DFT results

- (112)-oriented ThGa₂ surface (I4₁/amd, no. 141): PBE workfunction 3.92 eV
- Li₂Ni₃CoO₈ (Cm, no. 8): r2SCAN+U ρ_calc 4.83 g/cm^3, energy relative to competing phases 109 meV atom⁻¹